CaMg₂Zn₂Sn₂ (#166) was studied in r2SCAN, where its absorption of a small sphere in water (400 to 700 nm) equals 7.7 μm²/μm³ and its absorption of a small sphere in water (700 to 1350 nm) equals 2.7 μm²/μm³.
MgTe (#166) (+1% equibiaxial strain in (0001)) was studied in rev-vdW-DF2, where its lowest optical phonon at the zone centre (negative if imaginary) equals 59.29 cm⁻¹.